First-principles data

[DFT (PBEsol)] 2H delafossite copper gallium oxide (CuGaO2): entropy at 298.15 K = 84.56 J/(mol K) [experimental value: CuGaO2 (R-3m): standard entropy 83.3 J/(mol K) (298 K)]
[DFT (PBEsol)] ullmannite-type PdSbS: lowest optical phonon at the zone centre (negative if imaginary) = 75.05 cm⁻¹, mean linear thermal expansion coefficient at 300 K = 8.745 10⁻⁶/K, mean Grüneisen parameter at 300 K = 1.381, heat capacity at constant pressure at 300 K = 71.79 J/(mol K), entropy at 298.15 K = 101.28 J/(mol K)